Task: estimate the MACE-MPA-0 (machine-learned potential) result for Ni4As3Bi (Pmm2).
Answer: volume of the conventional unit cell (Z = 1) 126.4 Å³

Q: What does r2SCAN+D3(BJ)-ATM give for MgAg2GeSe4 (I-4)?
A: The volume of the conventional unit cell (16 atoms) is 408.0 Å³.

Q: What does DFT-r2SCAN give for SnLi10P2S12 (P42mc)?
A: The volume of the conventional unit cell (Z = 2) is 992.3 Å³.

Task: estimate the DFT-PBEsol result for SD-Li2PNO2.
Answer: volume of the conventional unit cell 229.3 Å³ and number of formula units Z 4

Q: What does DFT-r2SCAN give for W6Re2PtC7 (R-3m)?
A: The volume of the conventional unit cell (hexagonal axes) is 1051 Å³, the number of atoms in the cell is 96 and the volume per atom is 10.95 Å³.

Task: estimate the DFT-r2SCAN result for Li2SbAs (P21/c).
Answer: volume of the conventional unit cell 336.2 Å³ and number of atoms in the cell 16

Q: What does PBE+D3(BJ) give for PbSnI4 (P2/m)?
A: The volume of the conventional unit cell is 246.0 Å³, the number of formula units Z is 1 and the volume per atom is 41.00 Å³.

Task: estimate the HSE03 result for CuIr3 (Pmmm).
Answer: volume of the conventional unit cell (4 atoms) 54.14 Å³ and volume per atom 13.54 Å³

Task: estimate the r2SCAN+D3(BJ) result for cinnabar-type HgSe (P3221).
Answer: volume of the conventional unit cell (6 atoms) 158.6 Å³

Task: estimate the DFT-r2SCAN result for Ta3Sb (Pm-3n).
Answer: volume of the conventional unit cell 146.8 Å³, number of atoms in the cell 8 and volume per atom 18.35 Å³

Q: What does DFT-PBE give for Cd5PbSeTe5 (P3m1)?
A: The volume of the conventional unit cell is 442.9 Å³ and the number of atoms in the cell is 12.

Q: What does DFT-r2SCAN give for Sr2CrSbO6 (R-3)?
A: The volume of the conventional unit cell (hexagonal axes) is 366.9 Å³, the number of formula units Z is 3 and the volume per atom is 12.23 Å³.